r²SCAN+U gives CuFe5O8 (F-43m) a total magnetic moment of 15.00 μB per formula unit.

HSE06+D3 predicts that orthorhombic PtGeSe (Pca21) has a total spin moment per formula unit of 0.00 μB.

PBEsol+SOC predicts that tetragonal MnCo4Ge6 (I-42m) has a net moment per formula unit of 4.53 μB.

r2SCAN gives orthorhombic YAsS (Pnma) a total magnetic moment per formula unit of 0.00 μB.

rev-vdW-DF2 predicts that monoclinic Fe2Bi2O7 (C2/m) (remark: another spin order may be lower) has a magnetic moment per formula unit of 6.00 μB.

r2SCAN predicts that tetragonal ThMnCuSi2 (P42/mmc) has a magnetic moment of 3.31 μB/formula unit.

rev-vdW-DF2 gives monoclinic LaN2 (C2/c) a net moment of 0.00 μB/formula unit.

r2SCAN gives Ba(ClO4)2 (Fddd) a net moment m per formula unit of 0.00 μB.

PBEsol predicts that tetragonal Fe2CoNi (P4/mmm) has a total magnetic moment per formula unit of 7.12 μB.

HSE06 predicts that cubic MgBeAlF7 (P213) has a total magnetic moment of 0.00 μB/formula unit.

r2SCAN gives orthorhombic HfVO4 (Pmmm) (remark: another spin order may be lower) a magnetic moment per formula unit of 1.00 μB.

PBEsol predicts that IrCoCuAl (F-43m) (remark: another spin order may be lower) has a net magnetic moment of 1.03 μB/formula unit.

r2SCAN gives tetragonal NiAl2O (P-4m2) a total spin moment of 0.0 μB per formula unit.

r2SCAN predicts that orthorhombic TiV2Rh5 (Pbam) has a total spin moment per formula unit of 0.00 μB.

r²SCAN+rVV10 predicts that rhombohedral Ag2NiBr6 (R-3) has a net moment per formula unit of 4.00 μB.

HSE06 predicts that rhombohedral Mo3PdSe8 (R-3) (remark: another spin order may be lower) has a net magnetisation of 4.01 μB per formula unit.

r²SCAN+U predicts that corundum-type In2O3 (R-3c) has a magnetic moment per formula unit of 0.00 μB.

r²SCAN+U gives rhombohedral Ba7Ca2Mn5O20 (R-3m) a total spin moment per formula unit of 0.00 μB.

r2SCAN predicts that tetragonal Fe3CoAl4 (I4/mmm) (remark: the magnetic order is undecided) has a magnetic moment of 3.25 μB per formula unit.

r²SCAN+rVV10 predicts that trigonal bismuth telluride (P-3m1) has a magnetic moment per formula unit of 0.00 μB.

r²SCAN+U gives rhombohedral CoVCl6 (R3) a magnetic moment of 0.00 μB/formula unit.

PBEsol predicts that orthorhombic V2SnSiO8 (Imm2) (remark: another spin order may be lower) has a magnetic moment of 2.00 μB/formula unit.

optPBE-vdW predicts that Cs3KNiO4 (Cm) (remark: another spin order may be lower) has a total magnetic moment of 2.00 μB per formula unit.

WC gives CoO (P42/mmc) (remark: doubtful) a magnetic moment of 0.45 μB/formula unit.